Computed values

trigonal SrIrGaO6 (strontium iridium gallium oxide) (P312); r²SCAN; ΔHf -1.58 eV/atom